Calculated properties

Pt12AuSb3 (P4/mmm, tetragonal) by r2SCAN -> colour parameter L* 82, a* coordinate in CIELAB color space -1, color parameter b* -1, chroma (C*_ab) 2
Sc3Mg3Pt2 (P-62m, hexagonal) by r2SCAN -> colour parameter L* 83, a* coordinate in CIELAB color space 0.00, color parameter b* 7, chroma (C*_ab) 7
BaMgSi (P4/nmm, tetragonal) by r2SCAN -> colour parameter L* 76, a* coordinate in CIELAB color space -2, color parameter b* 3, chroma (C*_ab) 3
Sc3NiGa3Sn2 (P-62m, hexagonal) by r2SCAN -> colour parameter L* 76, a* coordinate in CIELAB color space 2, color parameter b* -2, chroma (C*_ab) 3
Sc3Zn2Ga (P-3m1) by r2SCAN -> colour parameter L* 78, a* coordinate in CIELAB color space 2, color parameter b* 3, chroma (C*_ab) 4
SrY2Au2 (P4/mbm, tetragonal) by r2SCAN -> colour parameter L* 81, a* coordinate in CIELAB color space -1, color parameter b* 7, chroma (C*_ab) 7
Pd3Pt2Au4 (C2/m, monoclinic) by r2SCAN -> colour parameter L* 83, a* coordinate in CIELAB color space 1, color parameter b* 4, chroma (C*_ab) 4
CaMg8Ag4 (I4/mmm) by r2SCAN -> colour parameter L* 90, a* coordinate in CIELAB color space 1, color parameter b* 6, chroma (C*_ab) 6
Hf6RhSb2 (P-62m, hexagonal) by r2SCAN -> colour parameter L* 77, a* coordinate in CIELAB color space 1, color parameter b* 2, chroma (C*_ab) 3
Ca3Zn2Si4 (C2/m, monoclinic) by r2SCAN -> colour parameter L* 71, a* coordinate in CIELAB color space -5, color parameter b* -1, chroma (C*_ab) 5
Zr4Al11Ge (Pmmm) by r2SCAN -> colour parameter L* 81, a* coordinate in CIELAB color space -1, color parameter b* 3, chroma (C*_ab) 3
TaPt6Ag (P4/mmm, tetragonal) by r2SCAN -> colour parameter L* 85, a* coordinate in CIELAB color space -2, color parameter b* 0.00, chroma (C*_ab) 2
LaIrAsO (P4/nmm, tetragonal) by r2SCAN -> colour parameter L* 67, a* coordinate in CIELAB color space -8, color parameter b* -1, chroma (C*_ab) 8
VNi2Ru (P4/mmm, tetragonal) by r2SCAN -> colour parameter L* 86, a* coordinate in CIELAB color space 0.00, color parameter b* 2, chroma (C*_ab) 2
Ti3Co4In (R-3m) by r2SCAN -> colour parameter L* 79, a* coordinate in CIELAB color space 1, color parameter b* -1, chroma (C*_ab) 2
YScAl2 (Fm-3m, cubic) by r2SCAN -> colour parameter L* 82, a* coordinate in CIELAB color space -3, color parameter b* 4, chroma (C*_ab) 5
BaNi2P3 (Cmcm, orthorhombic) by r2SCAN -> colour parameter L* 75, a* coordinate in CIELAB color space -2, color parameter b* 16, chroma (C*_ab) 17
CoPd2Al3 (P4/mmm, tetragonal) by r2SCAN -> colour parameter L* 69, a* coordinate in CIELAB color space 13, color parameter b* 13, chroma (C*_ab) 19
AlCr2S4 (Fd-3m, cubic) by r2SCAN -> colour parameter L* 55, a* coordinate in CIELAB color space -6, color parameter b* 1, chroma (C*_ab) 6
Ti3ZnAl2 (P4/mmm, tetragonal) by r2SCAN -> colour parameter L* 76, a* coordinate in CIELAB color space 1, color parameter b* 0.00, chroma (C*_ab) 1
kuramite Cu3SnS4 by r2SCAN -> colour parameter L* 54, a* coordinate in CIELAB color space 2, color parameter b* 2, chroma (C*_ab) 3
Ag8ZnAl4 (C2/m) by r2SCAN -> colour parameter L* 87, a* coordinate in CIELAB color space 0.00, color parameter b* 2, chroma (C*_ab) 2
SrPtAuAl5 (Imm2) by r2SCAN -> colour parameter L* 79, a* coordinate in CIELAB color space 0.00, color parameter b* -5, chroma (C*_ab) 5
Sc3OsZn2 (Cmmm) by r2SCAN -> colour parameter L* 76, a* coordinate in CIELAB color space -3, color parameter b* 1, chroma (C*_ab) 3